DFT results

- MnFeCoNi5 (Pmm2): PET-OMat-S (machine-learned potential) unit cell volume (Z = 1) 89.07 Å³
- PtAuCuIn (F222): GAM volume of the conventional unit cell 272.8 Å³, number of atoms in the cell 16
- CuGa (Pm-3m): GGA-PBEsol cell volume 27.17 Å³, number of formula units Z 1
- BaLaFe7Co (P-3m1): r²SCAN unit cell volume (Z = 2) 380.4 Å³, volume per atom 19.02 Å³